[r²SCAN] Ti2TaCo3 in #123 (remark: metallic, and in good metals electrons carry most of the heat): bulk over shear modulus = 2.06, longitudinal sound speed = 5.67 km/s, transverse sound speed = 3.08 km/s, mean sound speed = 3.43 km/s, Debye temperature = 427 K, minimum lattice thermal conductivity = 1.1 W/(m K)
[r²SCAN+rVV10] C4H16Cl6N2Sn in #58: nearest neighbours (N–H) = 1.03 Å, nearest neighbours (H–C) = 1.08 Å, nearest neighbours (Sn–Cl) = 2.45 Å
[HSE06+SOC] Mg2Al2Te2Se3 in P-3m1, holes: Seebeck coefficient at 600 K (doping 1e+18 per cm³) = 607 μV/K, Seebeck coefficient at 600 K (doping 1e+19 per cm³) = 411 μV/K, Seebeck coefficient at 600 K (doping 1e+20 per cm³) = 235 μV/K, Seebeck coefficient at 600 K (doping 1e+21 per cm³) = 107 μV/K
[HSE06@PBE] indium(III) oxide in #12: theoretical band gap = 2.4 eV [experiment: In2O3 (bixbyite): band gap = 2.9 eV (direct, dipole-forbidden)]
[r²SCAN+U] FeVMoO7 in #2, at 300 kelvin: isochoric heat capacity = 2.12 MJ/(m³ K)
[r²SCAN] BaAgZnSn2 in I-4m2: unscreened plasma energy of free electrons = 4.37 eV, least unscreened plasma energy over polarisations = 3.91 eV, lowest plasmon = 11.14 eV, sunlight absorbed by an opaque piece = 47 %, daylight through a 10 nm film = 22 %, width of hyperbolic range = 0.00 eV
[r²SCAN+rVV10] Ag2BrClF in #12: quadrupole coupling size (Cl) = 30.2 MHz, highest NQR line (Cl) = 16.9 MHz, field gradient Vzz (F) = -2.92 ×10²¹ V/m², field gradient's asymmetry (F) = 0.85
[HSE06] In3GaS4 in #6: theoretical band gap = 1.9 eV
[r²SCAN] HoMn4Al8 in #139, In at infinite dilution (remark: it replaces Al): heat of solution at saturation = 0.69 eV, change of volume = 7.7 Å³ per solute atom
[r²SCAN] Mg2AgIn in #139: permittivity at 633 nm (ε1) = -24, permittivity at 633 nm (ε2) = 23
[phonons at Γ and the response to a field (r²SCAN)] NbCoGe in F-43m, temperature: 300, bands: hse06, carriers: holes, doping: 19: static permittivity, as AMSET was given it = 31.9, polar phonon's effective energy = 43 meV
[r²SCAN] La3RhAg in #62: nearest neighbours (La–Rh) = 2.56 Å, nearest neighbours (La–Ag) = 3.27 Å
[HSE06] alpha-tin monoxide in #129, pair made of yttrium at the tin position and a vacancy on the tin sublattice: binding energy (positive if they attract) (Y_Sn(+1) + v_Sn(-2) → Y_Sn–v_Sn(-1)) = 0.71 eV
[HSE06+SOC] Sb2TeSe2 in #166, mobile electrons: Seebeck coefficient at 600 K (doping 1e+18 per cm³) = -460 μV/K, Seebeck coefficient at 600 K (doping 1e+19 per cm³) = -302 μV/K, Seebeck coefficient at 600 K (doping 1e+20 per cm³) = -157 μV/K, Seebeck coefficient at 600 K (doping 1e+21 per cm³) = -89 μV/K
[RS-DDH+SOC] Hf3Si4C7 in R3m: theoretical band gap = 1.4 eV
[r²SCAN+U] KCo2F6 in #12: net magnetic moment = 0.0 μB per atom
[RPA] α-cadmium sulphate, at the r2SCAN geometry: cohesive energy = 3.77 eV per atom
[r²SCAN+U] Pb2BiFeO6 in #12: electrons per atom (filled shells, Pb 6s) = 1.9, band centre from the valence band top (filled shells, Pb 6s) = -5.57 eV, electrons per atom (filled shells, Pb 6p) = 0.9, band centre from the valence band top (filled shells, Pb 6p) = -3.01 eV, electrons per atom (filled shells, Bi 6s) = 1.0, band centre from the valence band top (filled shells, Bi 6s) = -9.43 eV
[r²SCAN+SOC] Ba4PtO6 in #167, mobile electrons: Seebeck coefficient at 300 K (doping 1e+18 per cm³) = -726 μV/K, Seebeck coefficient at 300 K (doping 1e+19 per cm³) = -528 μV/K, Seebeck coefficient at 300 K (doping 1e+20 per cm³) = -329 μV/K, Seebeck coefficient at 300 K (doping 1e+21 per cm³) = -127 μV/K
[r²SCAN with HSE06 band edges] Y2In/4H-SiC(0001) contact (remark: this method failed its lab check): electron barrier = 0.40 eV, hole barrier = 2.74 eV
[r²SCAN+rVV10] lead tetrafluoride in #139: mean phonon frequency (Pb) = 140 cm-1, mean phonon frequency (F) = 267 cm-1
[r²SCAN] kieserite-type MgSeO4·H2O, at 300 kelvin: frequency below which heat is carried (50%) = 64 cm-1
[r²SCAN with HSE06 band edges] 2H-aluminum nitride, vacancy on the aluminum sublattice: emission width at 300 K (electron capture at charge -2) = 0.57 eV
[r²SCAN] La3AuIn3Ge2 in #189: mean Bader basin volume (La) = 24.0 Å³, mean Bader basin volume (Au) = 26.5 Å³, mean Bader basin volume (In) = 24.7 Å³, mean Bader basin volume (Ge) = 28.5 Å³
[HSE06] HfZr4C5(110) in #139, 4.7-Å-thick slab: work function = 3.1 eV
[r²SCAN+rVV10 with HSE06 band edges] beta-mercury sulfide in #216, vacancy on the mercury sublattice: transition level above valence band (+2/+1) = 0.38 eV, transition level below conduction band (+2/+1) = 0.01 eV, transition level above valence band (+1/0) = 0.39 eV, transition level below conduction band (+1/0) = 0.00 eV
[r²SCAN] CsAgAlF6 in #62: electron mass (along a) = 1.4 m_e, electron mass (along c) = 40 m_e, electron mass (along b) = 43 m_e
[HISS] Ge3La2S6 in #160: density of states within about 0.4 eV of the Fermi level = 0.207 states/eV per atom
[r²SCAN+SOC] Ca2PN3 in Cmce, holes: highest power factor over relaxation time (300 K) = 13 ×10¹⁰ W/(m K² s), highest power factor over relaxation time (600 K) = 27 ×10¹⁰ W/(m K² s), highest power factor over relaxation time (900 K) = 39 ×10¹⁰ W/(m K² s)
[r²SCAN] BaSr2PtO6 in P21/c: electrons per atom (filled shells, Ba 5p) = 5.8, band centre from the Fermi level (filled shells, Ba 5p) = -11.17 eV, electrons per atom (filled shells, Pt 5d) = 7.0, band centre from the Fermi level (filled shells, Pt 5d) = -5.14 eV, electrons per atom (filled shells, O 2p) = 5.1, band centre from the Fermi level (filled shells, O 2p) = -2.33 eV
[r²SCAN] Mg2GaPN4 in #7: hole self-trapping energy = 0.16 eV, depth of the self-trapped hole's level = 0.70 eV
[r²SCAN+rVV10] Rb2Sb3 in #69: bulk modulus = 13 GPa